According to r²SCAN+rVV10, C11H12N2O3S (space group No. 2) has a number of electrons in occupied 2p states per C atom of 2.7, a C 2p-band center vs. VBM (occupied states) of -5.00 eV, a number of electrons in occupied 1s states per H atom of 0.7, a H 1s-band center vs. VBM (occupied states) of -5.94 eV, a number of electrons in occupied 2p states per O atom of 4.7 and an O 2p-band center vs. VBM (occupied states) of -3.95 eV.

According to r²SCAN+rVV10, Bi3CmS6 (space group No. 11) has a number of electrons in occupied 6s states per Bi atom of 1.9, a Bi 6s-band center vs. VBM (occupied states) of -10.08 eV, a number of electrons in occupied 6p states per Bi atom of 2.2, a Cm 6d electron count per atom (filled states) of 1.9, a Cm 5f electron count per atom (filled states) of 7.1 and a center of gravity of occupied Cm 5f states relative to the valence band edge E_v of -2.64 eV.

According to r²SCAN, SnCu2Pd5 (space group No. 139) has a number of electrons in occupied 5p states per Sn atom of 2.6 and a centre of gravity of the occupied Sn 5p states with respect to the Fermi energy of -4.43 eV.

According to r²SCAN, Y4Pt3Ag (space group R-3m) has a number of electrons in occupied 4d states per Y atom of 2.1, a centre of gravity of the occupied Y 4d states with respect to the Fermi energy of -2.78 eV, a number of electrons in occupied 5d states per Pt atom of 9.0, a centre of gravity of the occupied Pt 5d states with respect to the Fermi energy of -3.48 eV, a number of electrons in occupied 4d states per Ag atom of 9.7 and a centre of gravity of the occupied Ag 4d states with respect to the Fermi energy of -5.51 eV.